{"formula": "ZrPdCu2", "sg": "Pmmn", "xc": "DFT (r2SCAN)", "modulus of rigidity (G) [GPa]": 42.3, "Young's modulus of elasticity [GPa]": 116, "negative ratio of transverse to axial strain": 0.37, "mass per unit volume [g cm⁻³]": 9.05, "bulk modulus B [GPa]": 153, "Ranganathan–Ostoja-Starzewski anisotropy index": 1.5}
{"formula": "V2O3(SeO4)2", "sg": "C2/c", "case": "at 300 K", "xc": "DFT (r2SCAN)", "κL,a [W/mK]": 3.4, "b-direction phonon thermal conductivity kph [W/mK]": 2.5, "lattice thermal conductivity κl in the c direction [W/mK]": 2.5}
{"formula": "CaRh4Ga2Si", "sg": "R-3m", "xc": "DFT (r2SCAN)", "Ga NQCC (absolute value) [MHz]": 30.0, "max. NQR freq. (Ga) [MHz]": 15.0, "Vzz(Si) [×10²¹ V/m²]": -3.70, "asymmetry parameter of the electric field gradient at Si": 0.00}
{"formula": "Y2Pd5Cu5", "sg": "Pmmm", "xc": "DFT (r2SCAN)", "bare intraband plasma frequency ħω_p [eV]": 4.32, "smallest principal value of unscreened ħω_p [eV]": 3.51, "energy of the lowest plasmon mode [eV]": 8.10, "−Re(ε)/Im(ε) at a wavelength of 633 nm": 0.35, "solar absorptance at zero transmittance [%]": 36, "daylight transmittance of a 10 nm film [%]": 22}